| Formula | Space group | Theory | Bulk resistivity times mean free path along the axis where the product is largest [×10⁻¹⁶ Ω m²] |
|---|---|---|---|
| Mg2HfNb3N6 | C2/m | r2SCAN meta-GGA | 35.9 |
| Y2Ni3Cu | P63/mmc | r2SCAN meta-GGA | 23.7 |